Calculated properties

Task: estimate the PET-OMAD-S (machine-learned potential) result for trigonal strontium silver magnesium phosphide (Sr3Ag2Mg2P4) [P-3m1] (under biaxial strain of -2% in the (10-10) plane) (remark: without LO-TO splitting).
Answer: highest zone-center phonon 333 cm-1